According to r2SCAN on a learned potential's paths, Na_i diffusion in weberite (Na2MgAlF7) (ion charge: 1, path: the easiest that leads in all three directions) has a migration barrier in all three directions of 0.74 eV.
According to r2SCAN on a learned potential's paths, Ba_i diffusion in orthorhombic Ba2Nb2TeO10 (Pbca) (ion charge: 2, path: the easiest that leads in all three directions) has a migration barrier in all three directions of 4.12 eV.